Computed values

At the r2SCAN meta-GGA level, Sr9CaSi6 [I4/m] shows a plasma frequency ωp of 0.87 eV, an rms band velocity at the Fermi level of 2.04 ×10⁵ m/s, a ρ0 × λ of 151 ×10⁻¹⁶ Ω m², a plasma frequency along the direction where it is lowest of 0.49 eV, a largest intraband plasma frequency of 1.00 eV and a resistivity × MFP along the best axis of 109 ×10⁻¹⁶ Ω m².
At the r2SCAN meta-GGA level, RuZnSi₄ [I4/mcm, No. 140] shows a plasma frequency ωp of 2.10 eV, an rms band velocity at the Fermi level of 6.13 ×10⁵ m/s, a ρ0 × λ of 70.7 ×10⁻¹⁶ Ω m², a plasma frequency along the direction where it is lowest of 1.48 eV, a largest intraband plasma frequency of 2.97 eV and a resistivity × MFP along the best axis of 38.1 ×10⁻¹⁶ Ω m².
At the r2SCAN meta-GGA level, Cu₆Zn₅Ge [P2/m, No. 10] shows a plasma frequency ωp of 7.08 eV, an rms band velocity at the Fermi level of 10.0 ×10⁵ m/s, a ρ0 × λ of 10.4 ×10⁻¹⁶ Ω m², a plasma frequency along the direction where it is lowest of 6.97 eV, a largest intraband plasma frequency of 7.30 eV and a resistivity × MFP along the best axis of 9.58 ×10⁻¹⁶ Ω m².
According to r2SCAN meta-GGA, Y₃AuN [Cmcm, No. 63] has a plasma frequency ωp of 2.23 eV, an rms band velocity at the Fermi level of 2.77 ×10⁵ m/s, a ρ0 × λ of 30.8 ×10⁻¹⁶ Ω m², a plasma frequency along the direction where it is lowest of 0.94 eV, a largest intraband plasma frequency of 2.83 eV and a resistivity × MFP along the best axis of 19.9 ×10⁻¹⁶ Ω m².
According to r2SCAN meta-GGA, Zr₃IrGa₅ [P6̄2m, No. 189] has a plasma frequency ωp of 3.22 eV, an rms band velocity at the Fermi level of 4.61 ×10⁵ m/s, a ρ0 × λ of 23.1 ×10⁻¹⁶ Ω m², a plasma frequency along the direction where it is lowest of 2.94 eV, a largest intraband plasma frequency of 3.71 eV and a resistivity × MFP along the best axis of 14.4 ×10⁻¹⁶ Ω m².
At the r2SCAN meta-GGA level, Hf2ZrFe9 [R-3m] shows a plasma frequency ωp of 3.21 eV, an rms band velocity at the Fermi level of 3.78 ×10⁵ m/s, a ρ0 × λ of 18.8 ×10⁻¹⁶ Ω m², a plasma frequency along the direction where it is lowest of 2.91 eV, a largest intraband plasma frequency of 3.35 eV and a resistivity × MFP along the best axis of 17.2 ×10⁻¹⁶ Ω m².
According to r2SCAN meta-GGA, W₃NiIr₄ [I4/mmm, No. 139] has a plasma frequency ωp of 4.14 eV, an rms band velocity at the Fermi level of 4.25 ×10⁵ m/s, a ρ0 × λ of 13.5 ×10⁻¹⁶ Ω m², a plasma frequency along the direction where it is lowest of 2.76 eV, a largest intraband plasma frequency of 4.69 eV and a resistivity × MFP along the best axis of 10.9 ×10⁻¹⁶ Ω m².
At the r2SCAN meta-GGA level, LaRh₆In₅ [Cmmm, No. 65] shows a plasma frequency ωp of 3.29 eV, an rms band velocity at the Fermi level of 4.84 ×10⁵ m/s, a ρ0 × λ of 23.5 ×10⁻¹⁶ Ω m², a plasma frequency along the direction where it is lowest of 3.03 eV, a largest intraband plasma frequency of 3.55 eV and a resistivity × MFP along the best axis of 17.6 ×10⁻¹⁶ Ω m².
At the r2SCAN meta-GGA level, CaMgPtSn [Cmc21] shows a plasma frequency ωp of 3.85 eV, an rms band velocity at the Fermi level of 5.96 ×10⁵ m/s, a ρ0 × λ of 21.3 ×10⁻¹⁶ Ω m², a plasma frequency along the direction where it is lowest of 3.37 eV, a largest intraband plasma frequency of 4.17 eV and a resistivity × MFP along the best axis of 18.4 ×10⁻¹⁶ Ω m².
At the r2SCAN meta-GGA level, ZrMnPt2 [I4/mmm] shows a plasma frequency ωp of 2.10 eV, an rms band velocity at the Fermi level of 3.46 ×10⁵ m/s, a ρ0 × λ of 41.2 ×10⁻¹⁶ Ω m², a plasma frequency along the direction where it is lowest of 2.06 eV, a largest intraband plasma frequency of 2.18 eV and a resistivity × MFP along the best axis of 40.3 ×10⁻¹⁶ Ω m².
According to r2SCAN meta-GGA, Ca₂Ag₃Au₄ [Fmmm, No. 69] has a plasma frequency ωp of 4.66 eV, an rms band velocity at the Fermi level of 7.26 ×10⁵ m/s, a ρ0 × λ of 17.6 ×10⁻¹⁶ Ω m², a plasma frequency along the direction where it is lowest of 4.43 eV, a largest intraband plasma frequency of 4.93 eV and a resistivity × MFP along the best axis of 16.1 ×10⁻¹⁶ Ω m².
At the r2SCAN meta-GGA level, Sc₃FeAl₃Sn₂ [P6̄2m, No. 189] shows a plasma frequency ωp of 0.63 eV, an rms band velocity at the Fermi level of 1.93 ×10⁵ m/s, a ρ0 × λ of 285 ×10⁻¹⁶ Ω m², a plasma frequency along the direction where it is lowest of 0.56 eV, a largest intraband plasma frequency of 0.74 eV and a resistivity × MFP along the best axis of 205 ×10⁻¹⁶ Ω m².
According to r2SCAN+rVV10, HfZrBiSb [P-6m2] has a plasma frequency ωp of 2.27 eV, an rms band velocity at the Fermi level of 3.75 ×10⁵ m/s, a ρ0 × λ of 38.3 ×10⁻¹⁶ Ω m², a plasma frequency along the direction where it is lowest of 1.79 eV, a largest intraband plasma frequency of 2.47 eV and a resistivity × MFP along the best axis of 33.2 ×10⁻¹⁶ Ω m².
At the r2SCAN meta-GGA level, Rh₂PdGa₂ [P4/mbm, No. 127] shows a plasma frequency ωp of 4.67 eV, an rms band velocity at the Fermi level of 5.58 ×10⁵ m/s, a ρ0 × λ of 13.2 ×10⁻¹⁶ Ω m², a plasma frequency along the direction where it is lowest of 4.30 eV, a largest intraband plasma frequency of 5.31 eV and a resistivity × MFP along the best axis of 10.1 ×10⁻¹⁶ Ω m².
According to r2SCAN meta-GGA, Pd9Si2Sb [P4/mmm] has a plasma frequency ωp of 3.05 eV, an rms band velocity at the Fermi level of 4.13 ×10⁵ m/s, a ρ0 × λ of 22.9 ×10⁻¹⁶ Ω m², a plasma frequency along the direction where it is lowest of 2.73 eV, a largest intraband plasma frequency of 3.20 eV and a resistivity × MFP along the best axis of 20.5 ×10⁻¹⁶ Ω m².
At the r2SCAN meta-GGA level, Ba₂Zn₂In [Immm, No. 71] shows a plasma frequency ωp of 3.51 eV, an rms band velocity at the Fermi level of 4.57 ×10⁵ m/s, a ρ0 × λ of 19.5 ×10⁻¹⁶ Ω m², a plasma frequency along the direction where it is lowest of 1.95 eV, a largest intraband plasma frequency of 4.32 eV and a resistivity × MFP along the best axis of 12.9 ×10⁻¹⁶ Ω m².
According to r2SCAN meta-GGA, Nb₅Rh₄Au [P4/mmm, No. 123] has a plasma frequency ωp of 5.85 eV, an rms band velocity at the Fermi level of 5.09 ×10⁵ m/s, a ρ0 × λ of 7.72 ×10⁻¹⁶ Ω m², a plasma frequency along the direction where it is lowest of 4.79 eV, a largest intraband plasma frequency of 6.31 eV and a resistivity × MFP along the best axis of 6.55 ×10⁻¹⁶ Ω m².
At the r2SCAN meta-GGA level, Hf2Co [C2/m] shows a plasma frequency ωp of 3.11 eV, an rms band velocity at the Fermi level of 3.08 ×10⁵ m/s, a ρ0 × λ of 16.3 ×10⁻¹⁶ Ω m², a plasma frequency along the direction where it is lowest of 2.30 eV, a largest intraband plasma frequency of 4.11 eV and a resistivity × MFP along the best axis of 9.88 ×10⁻¹⁶ Ω m².
At the r2SCAN+rVV10 level, Ca3AgSn3Bi2 [P-62m] shows a plasma frequency ωp of 4.60 eV, an rms band velocity at the Fermi level of 6.94 ×10⁵ m/s, a ρ0 × λ of 17.3 ×10⁻¹⁶ Ω m², a plasma frequency along the direction where it is lowest of 3.99 eV, a largest intraband plasma frequency of 4.87 eV and a resistivity × MFP along the best axis of 15.3 ×10⁻¹⁶ Ω m².
According to r2SCAN meta-GGA, Ti8Mo2Ir [C2/m] has a plasma frequency ωp of 2.97 eV, an rms band velocity at the Fermi level of 2.34 ×10⁵ m/s, a ρ0 × λ of 14.5 ×10⁻¹⁶ Ω m², a plasma frequency along the direction where it is lowest of 2.75 eV, a largest intraband plasma frequency of 3.13 eV and a resistivity × MFP along the best axis of 12.8 ×10⁻¹⁶ Ω m².
According to r2SCAN meta-GGA, La₄In₃Ga [Pmm2, No. 25] has a plasma frequency ωp of 1.92 eV, an rms band velocity at the Fermi level of 2.97 ×10⁵ m/s, a ρ0 × λ of 44.1 ×10⁻¹⁶ Ω m², a plasma frequency along the direction where it is lowest of 1.65 eV, a largest intraband plasma frequency of 2.19 eV and a resistivity × MFP along the best axis of 35.4 ×10⁻¹⁶ Ω m².
According to r2SCAN meta-GGA, Ca₂PtZn₃ [P6₃/mmc, No. 194] has a plasma frequency ωp of 4.64 eV, an rms band velocity at the Fermi level of 5.74 ×10⁵ m/s, a ρ0 × λ of 14.0 ×10⁻¹⁶ Ω m², a plasma frequency along the direction where it is lowest of 4.55 eV, a largest intraband plasma frequency of 4.68 eV and a resistivity × MFP along the best axis of 13.8 ×10⁻¹⁶ Ω m².
At the r2SCAN meta-GGA level, Pt₂NbAl [P4/mmm, No. 123] shows a plasma frequency ωp of 5.61 eV, an rms band velocity at the Fermi level of 5.68 ×10⁵ m/s, a ρ0 × λ of 9.59 ×10⁻¹⁶ Ω m², a plasma frequency along the direction where it is lowest of 4.74 eV, a largest intraband plasma frequency of 6.00 eV and a resistivity × MFP along the best axis of 8.28 ×10⁻¹⁶ Ω m².
At the r2SCAN+rVV10 level, Y₅Sb₄Te [I4/m, No. 87] shows a plasma frequency ωp of 3.19 eV, an rms band velocity at the Fermi level of 7.40 ×10⁵ m/s, a ρ0 × λ of 36.0 ×10⁻¹⁶ Ω m², a plasma frequency along the direction where it is lowest of 3.14 eV, a largest intraband plasma frequency of 3.31 eV and a resistivity × MFP along the best axis of 33.4 ×10⁻¹⁶ Ω m².